Computed values

| Compound | Symmetry | Method | ε′(633 nm) | Imaginary part of the relative permittivity at 633 nm |
|---|---|---|---|---|
| La3Au4Si4 | Immm | r2SCAN | 5.1 | 23 |
| Y$_4$MgGa$_3$ | P4/mmm, No. 123 | r2SCAN | -0.24 | 28 |
| YNi4Zn | F-43m | r2SCAN | -14 | 21 |
| BaCu$_5$AgP$_2$ | P4/mmm, No. 123 | r2SCAN | 3.2 | 15 |
| ScTiGa$_2$ | P4/mmm, No. 123 | r2SCAN | 4.4 | 19 |
| Ta$_4$WRu$_3$ | I4/mmm, No. 139 | r2SCAN | 17 | 29 |
| SrMn2C2 | I4/mmm | r2SCAN | 2.5 | 12 |
| NiCu5Ge2 | Pbam | r2SCAN | -12 | 12 |
| Ta$_3$Nb$_4$Ru | P4/mmm, No. 123 | r2SCAN | -8.9 | 24 |
| BaAuGaGe$_2$ | I$\bar{4}$m2, No. 119 | r2SCAN | 1.4 | 24 |
| SrAg2GaS4 | I-42m | r2SCAN | 5.1 | 2.3 |
| SrMgRh4 | F-43m | r2SCAN | -17 | 15 |
| Y$_4$AgGa$_3$ | P4/mmm, No. 123 | r2SCAN | -4.0 | 24 |
| Pt$_8$In$_2$As | P4/mmm, No. 123 | r2SCAN | -7.7 | 36 |
| Y$_3$Au$_2$Cd$_3$ | P$\bar{6}$2m, No. 189 | r2SCAN | -8.1 | 13 |
| HfPdPt$_6$ | P4/mmm, No. 123 | r2SCAN | 4.3 | 23 |
| Nb$_2$Cu | P4/nmm, No. 129 | r2SCAN | -2.2 | 28 |
| Ta$_{10}$Nb | C2/m, No. 12 | r2SCAN | -4.4 | 6.6 |
| Pd$_8$AuSn$_6$ | R$\bar{3}$, No. 148 | r2SCAN | -8.8 | 13 |
| HoIn | Pm$\bar{3}$m, No. 221 | r2SCAN | -4.5 | 27 |
| LuNiGa$_2$ | Cmcm, No. 63 | r2SCAN | -3.2 | 25 |
| HfCrFe | Imma, No. 74 | r2SCAN | 1.0 | 31 |
| Ti$_3$NbS$_8$ | R$\bar{3}$m, No. 166 | r2SCAN+rVV10 | 2.4 | 14 |
| Au6In2Si | R-3m | r2SCAN | -20 | 21 |